Simulation summary

compound, space group, case, theory, entropy at 298.15 K [J/(mol K)], measured
GaAlP2, P3m1, -, PBEsol, 96.08, -
AlB2-type YB2, P6/mmm, at 8 GPa, PBEsol, 43.59, -
Sc2InN3, I4/mmm, -, PBEsol, 111.66, -
ZrTaC₂, R-3m, -, PBEsol, 73.20, -
hexagonal zinc monoselenide (ZnSe), -, -, PBEsol, 72.76, "ZnSe (α, F-43m): standard entropy = 68.1 J/(mol K) (298.15 K, Knudsen effusion)"
ScYAlN₃, P3m1, -, PBEsol, 100.44, -
Ga₂AlP₃, P3m1, -, PBEsol, 148.08, -
K2PtC2, P-3m1, -, PET-OMAD-S (machine-learned potential), 168.40, -
α-aluminum trihydride (AlH3), -, -, LDA, 30.616, standard entropy = 7.18 cal/(mol K) (298 K)
calcium nitride chloride (Ca2NCl), R-3m, -, PBEsol, 101.68, -
TiAlRu₂, P4/mmm, -, PBEsol, 104.28, -
alpha-Ta2C, P-3m1, at 3 GPa, PET-OMAD-S (machine-learned potential), 73.23, "Ta2C (hexagonal, P-3m1) at ambient pressure: standard entropy = 83.7 J/(mol K) (298 K)"